Calculated properties

According to r2SCAN meta-GGA, YMgPt<sub>2</sub>Zn<sub>2</sub> [P-3m1, no. 164] has a ħω_p (intraband, unscreened) of 5.56 eV, a lowest bare plasma energy over all polarisations of 4.28 eV, a lowest plasmon energy of 13.53 eV, a plasmonic figure of merit −ε′/ε″ at 633 nm of 0.36, a percentage of solar radiation absorbed by an opaque slab of 35 % and a daylight transmission at 10 nm thickness of 30 %.